First-principles data

1. Mg4Pd5Sn (P4/mmm): r2SCAN states at the Fermi level 0.36 per eV per atom